DFT results

CNCl (Pmmn) | rev-vdW-DF2 | density ρ: 1.71 g/cm^3 | E_hull (compound itself excluded from the hull): 447 meV atom⁻¹
CaNi2Si2 (#139) | r2SCAN | heat of formation: -0.65 eV/atom
HfTe (#129) | the learned potential PET-MAD, at its own relaxed structure and not DFT's | mean atomic volume of the MLFF-optimized structure: 25.92 Å³/atom | MLIP formation energy (MLIP-relaxed structures): -0.854 eV/atom | MLIP energy above competing phases (MLIP-relaxed structures): -40 meV atom⁻¹
Cl2Cu (#15) | r²SCAN+rVV10 | computed direct gap E_g^dir: 0.94 eV